DFT results

Task: estimate the DFT-r2SCAN result for LaGeSbO6 (P312).
Answer: total magnetic moment 0.00 μB/formula unit

Q: What does DFT-r2SCAN give for BaCu2As2 (I4/mmm)?
A: The total magnetic moment is 0.00 μB/formula unit.

Q: What does DFT-r2SCAN give for yttrium diselenide (Immm)?
A: The total magnetic moment is 0.00 μB/formula unit.

Task: estimate the DFT-r2SCAN result for ScCrC2 (P63/mmc).
Answer: total magnetic moment 0.00 μB/formula unit

Q: What does r2SCAN+rVV10 give for C4H6MnN6O3 (P2_1/c)?
A: The total magnetic moment is 0.00 μB/formula unit.

Q: What does DFT-r2SCAN give for Mg3B2Te6 (R-3c)?
A: The total magnetic moment is 0.00 μB/formula unit.

Q: What does DFT-r2SCAN give for CrNdB4 (Pbam) (remark: 4f moments left out)?
A: The total magnetic moment is 0.00 μB/formula unit.

Task: estimate the r2SCAN+rVV10 result for Ba3Te4O11 (P-1).
Answer: total magnetic moment 0.00 μB/formula unit